Calculations on Dy6ReO12 in P21/c with DFT (PBEsol) (remark: 4f moments left out; the magnetic order is undecided) yield a magnetic moment of 0.05 Bohr magnetons per atom.
Calculations on orthorhombic YMoN3 (yttrium molybdenum nitride) in Pna21 with r2SCAN+rVV10 yield a magnetic moment of 0.00 Bohr magnetons per atom.